r²SCAN predicts that ScPd2In3 in #26 has a ΔE_hull of 59 meV atom⁻¹, an E_coh of 3.84 eV atom⁻¹, a total DOS at the Fermi energy of 0.34 per eV per atom, a γ_band of 4.80 mJ/(mol K²) and a calculated density of 8.36 g/cm^3.
PBEsol+DMFT predicts that a freestanding sheet of NbSn3S8 in #10 (1-layer) has a γel of 5.30 mJ/(mol K²).
r2SCAN+rVV10 gives La2SbSe5 in #55 a ΔE_hull of 8 meV atom⁻¹, an E_coh of 4.68 eV atom⁻¹, a total DOS at the Fermi energy of 0.27 per eV per atom, a γ_band of 5.20 mJ/(mol K²), a calculated density of 6.41 g/cm^3 and a DFT+SOC formation energy of -1.585 eV atom⁻¹.
r2SCAN+rVV10 predicts that La5As4Te in #12 has a ΔE_hull of 0.0 meV atom⁻¹, an E_coh of 5.47 eV atom⁻¹, a total DOS at the Fermi energy of 0.25 per eV per atom, a γ_band of 5.8 mJ/(mol K²), a calculated density of 6.17 g/cm^3 and a DFT+SOC formation energy of -1.877 eV atom⁻¹.
r2SCAN, harmonic gives L12 TaRh3 an ω_upper/ω_lower of the lowest phonon gap (r2SCAN, 1 if none) of 1, a zero-point energy EZP from r2SCAN phonons of 30.9 meV atom⁻¹ and a harmonic vibrational entropy at 298 K from r2SCAN of 128.8 J/(mol K).
r²SCAN predicts that VRhIrZn in Pmm2 has a ΔE_hull of 56 meV atom⁻¹, an E_coh of 5.16 eV atom⁻¹, a total DOS at the Fermi energy of 0.47 per eV per atom, a γ_band of 4.40 mJ/(mol K²), a calculated density of 12.62 g/cm^3 and a DFT+SOC formation energy of -0.478 eV atom⁻¹.
a learned potential, quasi-harmonic to first order, at constant pressure, without any electrons' part, on a structure that the potential relaxed and DFT didn't gives rock-salt ZrN in Fm-3m a heat capacity at constant pressure at 300 K by a learned potential of 39.4 J/(mol K). As measured, it has a heat capacity of 39.6 J/(mol K) (rock salt).
r²SCAN gives Tc2C in #194 a ΔE_hull of 0.0 meV atom⁻¹, an E_coh of 6.80 eV atom⁻¹, a total DOS at the Fermi energy of 0.33 per eV per atom, a γ_band of 2.34 mJ/(mol K²) and a calculated density of 10.21 g/cm^3.
r²SCAN predicts that GdMoO4F in #14 has a vibrational contribution to the entropy at 50 K of 14.0 J/(mol K), a vibrational contribution to the entropy at 100 K of 46.2 J/(mol K), a vibrational contribution to the entropy at 200 K of 109.2 J/(mol K), a vibrational contribution to the entropy at 298 K of 158.2 J/(mol K), a vibrational contribution to the entropy at 600 K of 262.5 J/(mol K) and a vibrational contribution to the entropy at 1000 K of 347.2 J/(mol K).
r²SCAN gives Ta12Sn3Bi in Pmmm a ΔE_hull of 66 meV atom⁻¹, an E_coh of 6.74 eV atom⁻¹, a total DOS at the Fermi energy of 0.97 per eV per atom, a γ_band of 36.5 mJ/(mol K²), a calculated density of 15.2 g/cm^3 and a DFT+SOC formation energy of -0.018 eV atom⁻¹.
r²SCAN predicts that Pd3CuTe in #11 has a ΔE_hull of 79 meV atom⁻¹, an E_coh of 3.87 eV atom⁻¹, a total DOS at the Fermi energy of 0.44 per eV per atom, a γ_band of 5.20 mJ/(mol K²), a calculated density of 10.67 g/cm^3 and a DFT+SOC formation energy of -0.167 eV atom⁻¹.
r²SCAN predicts that Ag3Sn with Zn substituted for 5 of the 18 Ag atoms (remark: it fails the test of stability) has a volume change relative to the constituent elements of -3.36 %, a heat of formation of 0.0383 eV/atom and an energy with respect to the most stable combination of other phases of 0.058 eV/atom.
r2SCAN+rVV10 gives Au2BiSb2 in #166 a ΔE_hull of 60 meV atom⁻¹, an E_coh of 3.13 eV atom⁻¹, a total DOS at the Fermi energy of 0.45 per eV per atom, a γ_band of 5.35 mJ/(mol K²), a calculated density of 10.37 g/cm^3 and a DFT+SOC formation energy of 0.032 eV atom⁻¹.
PBEsol+DMFT gives FeCu2Al2In2 in #22 a γel of 31.101 mJ/(mol K²).
r²SCAN gives V4WRh in #12 a ΔE_hull of 15 meV atom⁻¹, an E_coh of 5.61 eV atom⁻¹, a total DOS at the Fermi energy of 0.57 per eV per atom, a γ_band of 8.10 mJ/(mol K²), a calculated density of 9.95 g/cm^3 and a DFT+SOC formation energy of -0.252 eV atom⁻¹.
r²SCAN gives CrMn2C in #11 a ΔE_hull of 144 meV atom⁻¹, an E_coh of 4.30 eV atom⁻¹, a total DOS at the Fermi energy of 0.30 per eV per atom, a γ_band of 2.84 mJ/(mol K²) and a calculated density of 6.87 g/cm^3.